DFT results

At the DFT-r2SCAN level, LaZnAlGe2 (P3m1) shows an interband imaginary permittivity ε″ at 3 eV of 18 and an interband imaginary permittivity ε″ at 5 eV of 9.6.
According to DFT-r2SCAN, the strontium copper silicide SrCu₉Si₄ (I4/mcm, no. 140) has an interband imaginary permittivity ε″ at 3 eV of 14 and an interband imaginary permittivity ε″ at 5 eV of 6.3.
According to DFT-r2SCAN, intermetallic BaRh₂InGa (P4/nmm, no. 129) has an interband imaginary permittivity ε″ at 0.5 eV of 73, an interband imaginary permittivity ε″ at 0.75 eV of 45, an interband imaginary permittivity ε″ at 1 eV of 41, an interband imaginary permittivity ε″ at 1.25 eV of 33, an interband imaginary permittivity ε″ at 1.5 eV of 25 and an interband imaginary permittivity ε″ at 2 eV of 17.
According to DFT-r2SCAN, YCoAl11 (C2/m) has an interband imaginary permittivity ε″ at 3 eV of 20 and an interband imaginary permittivity ε″ at 5 eV of 5.4.
According to DFT-r2SCAN, intermetallic Ba₃CaMg₄ (P4/mmm, no. 123) has an interband imaginary permittivity ε″ at 3 eV of 6.4 and an interband imaginary permittivity ε″ at 5 eV of 2.1.
At the r2SCAN+rVV10 level, intermetallic PdPt₂Bi₄ (C2/m, no. 12) shows an interband imaginary permittivity ε″ at 3 eV of 11 and an interband imaginary permittivity ε″ at 5 eV of 6.2.
According to DFT-r2SCAN, the gold zinc antimonide AuZnSb₂ (Cm, no. 8) has an interband imaginary permittivity ε″ at 3 eV of 17 and an interband imaginary permittivity ε″ at 5 eV of 6.3.
At the DFT-r2SCAN level, the magnesium copper aluminum silicide Mg₃CuAl₃Si₂ (P-62m, no. 189) shows an interband imaginary permittivity ε″ at 3 eV of 27 and an interband imaginary permittivity ε″ at 5 eV of 5.4.
According to DFT-r2SCAN, the strontium niobium oxide SrNb₄O₆ (P4/mmm, no. 123) has an interband imaginary permittivity ε″ at 0.5 eV of 5.8, an interband imaginary permittivity ε″ at 0.75 eV of 5.8, an interband imaginary permittivity ε″ at 1 eV of 5.8, an interband imaginary permittivity ε″ at 1.25 eV of 10, an interband imaginary permittivity ε″ at 1.5 eV of 10 and an interband imaginary permittivity ε″ at 2 eV of 14.
According to DFT-r2SCAN, Lu4PdGa12 (Im-3m) has an interband imaginary permittivity ε″ at 0.5 eV of 134, an interband imaginary permittivity ε″ at 0.75 eV of 79, an interband imaginary permittivity ε″ at 1 eV of 62, an interband imaginary permittivity ε″ at 1.25 eV of 45, an interband imaginary permittivity ε″ at 1.5 eV of 41 and an interband imaginary permittivity ε″ at 2 eV of 27.
According to DFT-r2SCAN, the zirconium nickel germanide Zr₂Ni₉Ge (P4/mmm, no. 123) has an interband imaginary permittivity ε″ at 3 eV of 20 and an interband imaginary permittivity ε″ at 5 eV of 7.4.
According to DFT-r2SCAN, intermetallic La₄Ga₃ (R-3m, no. 166) has an interband imaginary permittivity ε″ at 3 eV of 11 and an interband imaginary permittivity ε″ at 5 eV of 5.6.
According to DFT-r2SCAN, intermetallic Ti₂Ta₂Mo₃ (C2/m, no. 12) has an interband imaginary permittivity ε″ at 0.5 eV of 116, an interband imaginary permittivity ε″ at 0.75 eV of 68, an interband imaginary permittivity ε″ at 1 eV of 49, an interband imaginary permittivity ε″ at 1.25 eV of 41, an interband imaginary permittivity ε″ at 1.5 eV of 31 and an interband imaginary permittivity ε″ at 2 eV of 23.
At the DFT-r2SCAN level, Zr₂NiPdAu₂In₂ (P-4m2, no. 115) shows an interband imaginary permittivity ε″ at 0.5 eV of 21, an interband imaginary permittivity ε″ at 0.75 eV of 29, an interband imaginary permittivity ε″ at 1 eV of 27, an interband imaginary permittivity ε″ at 1.25 eV of 22, an interband imaginary permittivity ε″ at 1.5 eV of 18 and an interband imaginary permittivity ε″ at 2 eV of 13.
At the r2SCAN+rVV10 level, K2BaHgAs2 (Pmc21) shows an interband imaginary permittivity ε″ at 3 eV of 9.4 and an interband imaginary permittivity ε″ at 5 eV of 4.6.
At the DFT-r2SCAN level, the titanium niobium silicide Ti₃Nb₂Si₄ (P2₁/c, no. 14) shows an interband imaginary permittivity ε″ at 0.5 eV of 77, an interband imaginary permittivity ε″ at 0.75 eV of 52, an interband imaginary permittivity ε″ at 1 eV of 39, an interband imaginary permittivity ε″ at 1.25 eV of 33, an interband imaginary permittivity ε″ at 1.5 eV of 28 and an interband imaginary permittivity ε″ at 2 eV of 19.
According to DFT-r2SCAN, the magnesium copper germanide Mg₂CuGe₂ (C2/m, no. 12) has an interband imaginary permittivity ε″ at 3 eV of 25 and an interband imaginary permittivity ε″ at 5 eV of 7.0.
At the DFT-r2SCAN level, intermetallic Nb₂Rh₂In (P4/mbm, no. 127) shows an interband imaginary permittivity ε″ at 0.5 eV of 48, an interband imaginary permittivity ε″ at 0.75 eV of 35, an interband imaginary permittivity ε″ at 1 eV of 35, an interband imaginary permittivity ε″ at 1.25 eV of 40, an interband imaginary permittivity ε″ at 1.5 eV of 36 and an interband imaginary permittivity ε″ at 2 eV of 29.
At the DFT-r2SCAN level, intermetallic Ti₂IrPd (P4/mmm, no. 123) shows an interband imaginary permittivity ε″ at 0.5 eV of 50, an interband imaginary permittivity ε″ at 0.75 eV of 38, an interband imaginary permittivity ε″ at 1 eV of 36, an interband imaginary permittivity ε″ at 1.25 eV of 31, an interband imaginary permittivity ε″ at 1.5 eV of 33 and an interband imaginary permittivity ε″ at 2 eV of 21.
According to DFT-r2SCAN, PtAg6Au5 (Immm) has an interband imaginary permittivity ε″ at 0.5 eV of 45, an interband imaginary permittivity ε″ at 0.75 eV of 43, an interband imaginary permittivity ε″ at 1 eV of 24, an interband imaginary permittivity ε″ at 1.25 eV of 12, an interband imaginary permittivity ε″ at 1.5 eV of 8.5 and an interband imaginary permittivity ε″ at 2 eV of 7.4.
At the DFT-r2SCAN level, intermetallic ZrTi₄Ru₅ (P4/mmm, no. 123) shows an interband imaginary permittivity ε″ at 0.5 eV of 18, an interband imaginary permittivity ε″ at 0.75 eV of 23, an interband imaginary permittivity ε″ at 1 eV of 20, an interband imaginary permittivity ε″ at 1.25 eV of 19, an interband imaginary permittivity ε″ at 1.5 eV of 21 and an interband imaginary permittivity ε″ at 2 eV of 35.
At the DFT-r2SCAN level, intermetallic BaCaInGa (F-43m, no. 216) shows an interband imaginary permittivity ε″ at 0.5 eV of 85, an interband imaginary permittivity ε″ at 0.75 eV of 28, an interband imaginary permittivity ε″ at 1 eV of 20, an interband imaginary permittivity ε″ at 1.25 eV of 17, an interband imaginary permittivity ε″ at 1.5 eV of 19 and an interband imaginary permittivity ε″ at 2 eV of 12.
At the DFT-r2SCAN level, intermetallic La₂MgPt₂Al₃ (Cm, no. 8) shows an interband imaginary permittivity ε″ at 0.5 eV of 57, an interband imaginary permittivity ε″ at 0.75 eV of 32, an interband imaginary permittivity ε″ at 1 eV of 29, an interband imaginary permittivity ε″ at 1.25 eV of 26, an interband imaginary permittivity ε″ at 1.5 eV of 24 and an interband imaginary permittivity ε″ at 2 eV of 20.
At the DFT-r2SCAN level, the calcium zinc germanide Ca₅Zn₄Ge (P4/mmm, no. 123) shows an interband imaginary permittivity ε″ at 0.5 eV of 76, an interband imaginary permittivity ε″ at 0.75 eV of 23, an interband imaginary permittivity ε″ at 1 eV of 13, an interband imaginary permittivity ε″ at 1.25 eV of 10, an interband imaginary permittivity ε″ at 1.5 eV of 7.2 and an interband imaginary permittivity ε″ at 2 eV of 9.3.